Calculated properties

compound  system  functional  remark  lowest stable charge [e]
monoclinic gallium sesquioxide  nearest-neighbor C$_{\mathrm{O}}$–F$_{\mathrm{O}}$ pair  DFT-HSE06  shallow levels aren't counted  -1